According to r2SCAN+rVV10, monoclinic Rb2SmTmS4 in P2/m, No. 10 has a closest Tm–S contact distance of 2.73 Å, a closest Sm–S contact distance of 2.80 Å and a closest Rb–S contact distance of 3.27 Å.

At the r2SCAN level, tetragonal terbium vanadate in I41/amd, No. 141 shows a closest V–O contact distance of 1.71 Å and a closest Tb–O contact distance of 2.32 Å.

According to r2SCAN+rVV10, cubic Ba4TiP4 in P-43n, No. 218 has a closest Ti–P contact distance of 2.39 Å and a closest Ba–P contact distance of 3.25 Å.

At the r2SCAN level, Be2(BO3)I in R-3c shows a closest B–O contact distance of 1.37 Å, a closest Be–O contact distance of 1.60 Å and a closest Be–I contact distance of 2.55 Å.

According to r2SCAN, Fe2Ni3Zn in P4/mmm has a closest Fe–Ni contact distance of 2.49 Å and a closest Ni–Zn contact distance of 2.51 Å.

According to r2SCAN, cubic YMgAgIn in F-43m, No. 216 has a closest Mg–Ag contact distance of 3.08 Å, a closest Y–Ag contact distance of 3.08 Å and a closest Y–In contact distance of 3.08 Å.

According to r2SCAN+U, triclinic YbGe2VO7 in P1, No. 1 has a closest Ge–O contact distance of 1.73 Å, a closest V–O contact distance of 1.94 Å and a closest Yb–O contact distance of 2.20 Å.

According to r2SCAN+U, trigonal NaMgVCl6 in P-31c, No. 163 has a closest V–Cl contact distance of 2.40 Å, a closest Mg–Cl contact distance of 2.50 Å and a closest Na–Cl contact distance of 2.81 Å.

At the r2SCAN+rVV10 level, monoclinic C4H7I2NS2 in Cc, No. 9 shows a closest C–H contact distance of 1.09 Å, a closest C–N contact distance of 1.32 Å, a closest C–S contact distance of 1.70 Å, a closest S–I contact distance of 2.65 Å and a distance between nearest iodine atoms of 2.92 Å.

According to r2SCAN, monoclinic Zr2TiNi2Pd2As4 in Pm, No. 6 has a closest Ni–As contact distance of 2.43 Å, a closest Pd–As contact distance of 2.45 Å, a closest Ti–As contact distance of 2.52 Å and a closest Zr–As contact distance of 2.70 Å.

According to r2SCAN, tetragonal CaCo2AsP in I4mm, No. 107 has a closest Co–P contact distance of 2.20 Å, a closest Co–As contact distance of 2.32 Å and a closest Ca–As contact distance of 3.06 Å.

According to r2SCAN, rhombohedral Sc4NiRh2Pd in R-3m, No. 166 has a closest Sc–Rh contact distance of 2.73 Å, a closest Sc–Ni contact distance of 2.74 Å and a closest Sc–Pd contact distance of 2.81 Å.

According to r2SCAN+rVV10, tetragonal CuAu2AlTe4 in I-42m, No. 121 has a closest Cu–Te contact distance of 2.53 Å, a closest Al–Te contact distance of 2.63 Å and a closest Au–Te contact distance of 2.69 Å.

At the r2SCAN+rVV10 level, monoclinic K3NaU2S6 in C2/m, No. 12 shows a closest U–S contact distance of 2.72 Å, a closest Na–S contact distance of 2.91 Å and a closest K–S contact distance of 3.07 Å.

According to r2SCAN+rVV10, triclinic C16H14O4 in P-1, No. 2 has a closest H–O contact distance of 1.00 Å, a closest C–H contact distance of 1.08 Å, a closest C–O contact distance of 1.24 Å and a distance between nearest carbon atoms of 1.34 Å.

At the r2SCAN level, MnCu3Zn4 in Pmma shows a closest Cu–Zn contact distance of 2.52 Å and a closest Mn–Zn contact distance of 2.61 Å.

At the r2SCAN+rVV10 level, monoclinic C5H12CdCl3N in Cc, No. 9 shows a closest N–H contact distance of 1.03 Å, a closest H–C contact distance of 1.09 Å, a closest H–Cl contact distance of 2.33 Å and a closest Cd–Cl contact distance of 2.63 Å.

At the r2SCAN+rVV10 level, monoclinic C7H13BF3N in P21/m, No. 11 shows a closest C–H contact distance of 1.09 Å, a closest B–F contact distance of 1.39 Å and a closest C–N contact distance of 1.50 Å.

At the r2SCAN level, cubic Cu6ScO8 in Fm-3m, No. 225 shows a closest Cu–O contact distance of 1.90 Å and a closest Sc–O contact distance of 2.22 Å.

According to r2SCAN, rhombohedral Ti6MoAl in R-3m, No. 166 has a closest Ti–Mo contact distance of 2.66 Å, a distance between nearest titanium atoms of 2.73 Å and a closest Ti–Al contact distance of 2.85 Å.

At the r2SCAN+U level, CsNpO2(CO3) in P63/mmc shows a closest C–O contact distance of 1.28 Å, a closest Np–O contact distance of 1.82 Å and a closest Cs–O contact distance of 3.20 Å.

According to r2SCAN+rVV10, triclinic C21H14BrClN2 in P-1, No. 2 has a closest C–H contact distance of 1.08 Å, a closest C–N contact distance of 1.34 Å, a distance between nearest nitrogen atoms of 1.35 Å, a distance between nearest carbon atoms of 1.38 Å, a closest C–Cl contact distance of 1.74 Å and a closest C–Br contact distance of 1.90 Å.

According to r2SCAN+rVV10, Tl2CeUS4 in P2/m has a closest U–S contact distance of 2.81 Å, a closest Ce–S contact distance of 2.86 Å and a closest Tl–S contact distance of 3.22 Å.

According to r2SCAN, tetragonal SrPd2SbAs in I4/mmm, No. 139 has a closest Pd–As contact distance of 2.53 Å, a closest Pd–Sb contact distance of 2.66 Å and a closest Sr–As contact distance of 3.41 Å.